chromium disulfide (P$\bar{3}$m1) was studied in OFR2, where its total spin moment per formula unit equals 2.11 μB.
Within r2SCAN+rVV10, Hg8Zn3CoSe12 (P1) is found to have a magnetic moment of 0.00 μB/formula unit.
BaSrCa$_5$Bi$_2$SiO$_6$ (Amm2) was studied in r²SCAN, where its magnetic moment per formula unit equals 0.00 μB.
intermetallic Gd$_2$NiZn$_3$ (Pmm2) was studied in optB86b-vdW+U+SOC (remark: another spin order may be lower), where its magnetic moment per formula unit equals 14.83 μB.
Within r²SCAN, NaSr$_4$Al$_2$B$_8$O$_{18}$Cl$_3$ (P4$_2$nm) is found to have a net moment per formula unit of 0.00 μB.
intermetallic GdCu$_2$ (P6/mmm) was studied in r²SCAN, where its magnetic moment equals 0.00 μB/formula unit.
Within r²SCAN, intermetallic Fe$_4$Ir (I4/m) is found to have a total spin moment of 12.03 μB/formula unit.
Within r2SCAN+rVV10, CuRe2O8·4H2O (P-1) is found to have a total spin moment of 1.00 μB per formula unit.
intermetallic Mg$_2$Pt$_2$Pb (P4/mbm) was studied in r²SCAN, where its total spin moment per formula unit equals 0.00 μB.
Within r²SCAN, VReGe$_2$As$_2$ (P2$_1$/m) is found to have a magnetic moment per formula unit of 0.00 μB.
Within r²SCAN, lanthanum molybdenum oxide (La$_6$MoO$_{12}$) (R$\bar{3}$) is found to have a magnetic moment per formula unit of 0.00 μB.
intermetallic Co$_2$PtPd (P4/nmm) was studied in HSE06, where its net moment per formula unit equals 4.72 μB.
MnVN$_2$Br$_2$ (P$\bar{6}$m2) was studied in rev-vdW-DF2 (remark: another spin order may be lower), where its net moment equals 5.34 μB/formula unit.
NbMoBr$_6$Cl$_4$ (P1) was studied in r2SCAN+U+rVV10, where its magnetic moment equals 1.00 μB/formula unit.
nickel palladium telluride (NiPd$_2$Te$_2$) (Ibam) was studied in r²SCAN, where its total magnetization per formula unit equals 0.00 μ_B.
titanium chromium nitride (Ti$_4$Cr$_3$N$_7$) (C2/m) was studied in HSE03 (remark: another spin order may be lower), where its M$_{tot}$ equals 6.29 μB per formula unit.
Within r²SCAN, copper gold fluoride (CuAuF$_5$) (P$\bar{1}$) is found to have a total magnetic moment of 0.00 μB/formula unit.
molybdenum manganese silicide (Mo$_2$MnSi) (Fm$\bar{3}$m) was studied in GGA-PBEsol (remark: not the ground state), where its M$_{tot}$ equals 1.53 μB per formula unit.
intermetallic Sm$_2$Rh$_{17}$ (R$\bar{3}$m) was studied in GGA-PBE (remark: 4f moments left out), where its magnetic moment equals 0.00 μB per formula unit.
Within GGA-PBEsol, A-site-ordered BaNdMn$_2$O$_6$ (remark: other calculations of this phase find no net moment) is found to have a total magnetization per formula unit of 9.96 μ_B.
Mn5Sc2O8 (Cmmm) was studied in HSE06 (remark: the magnetic order is undecided), where its total spin moment equals 5.00 μB per formula unit.
BiAlSCl$_4$ (I$\bar{4}$) was studied in r2SCAN+rVV10, where its magnetic moment equals 0.00 μB per formula unit.
Mg$_2$P$_2$Se$_6$ (R$\bar{3}$) was studied in r2SCAN+rVV10, where its net moment equals 0.00 μB/formula unit.
InOF (Pbcm) was studied in r2SCAN+rVV10, where its magnetic moment per formula unit equals 0.00 μB.
Cu$_3$Co$_3$Te$_2$O$_{16}$ (P1) was studied in r2SCAN+U, where its net moment equals 0.00 μB/formula unit.
Within r2SCAN+rVV10, TeSO5 (P21) is found to have a total spin moment of 0.00 μB/formula unit.
CuAuCrO5 (Pbcm) was studied in r2SCAN+U (remark: the magnetic order is undecided), where its magnetic moment per formula unit equals 0.00 μB.
Within r2SCAN+rVV10, Na$_2$Ba$_3$HgPo$_2$Te$_2$ (P4/nmm) is found to have a total spin moment of 0.00 μB/formula unit.
manganese phosphide (Mn$_5$P$_3$) (Imm2) was studied in r²SCAN, where its total spin moment equals 4.31 μB/formula unit.
Within r²SCAN, chromium manganese tin carbide (CrMn$_2$SnC) (P4/mmm) is found to have a net moment per formula unit of 0.00 μB.
MnMo2Pt4V (No. 65) was studied in N12 (remark: another spin order may be lower), where its total magnetic moment equals 2.24 μB per formula unit.
KMnVS3 (Cmcm) was studied in r²SCAN, where its magnetic moment equals 0.00 μB per formula unit.